DFT results

Crystal & Space group & Method & London magnetic penetration depth of the defect-free crystal (r2SCAN plus any SOC correction) [nm] & Intrinsic coherence length ξ_0 (r²SCAN, SOC-corrected where applicable) [nm] & λ⟨ω²⟩ (r2SCAN, with any SOC correction) [meV²] & ω_log (r2SCAN, with any SOC correction) [meV] \\
\hline
orthorhombic Nd2Zn2Ga3 & Cmcm & r2SCAN & 80 & 3693 & 78 & 12.9 \\